{"compound": "Nb4Pt4In3Ga", "space_group": "No. 121", "method": "r²SCAN+rVV10", "mass density [g/cm³]": 11.09, "E_compound − E_competing phases [meV/atom]": 42, "E_coh per atom [eV per atom]": 5.78}
{"compound": "Zr3NiSi3", "space_group": "No. 12", "method": "r²SCAN", "bulk elastic modulus [GPa]": 159}
{"compound": "amorphous indium tin silicon oxide (In0.65Sn0.25Si0.1O1.675)", "method": "r²SCAN with HSE06's shift", "remark": "a learned potential made the glass", "calculated band gap energy by the Tauc method [eV]": 2.286, "index of refraction at 633 nm": 2.039}
{"compound": "Au2CdI4", "space_group": "P-42m", "method": "r²SCAN", "volume [Å^3/atom]": 37}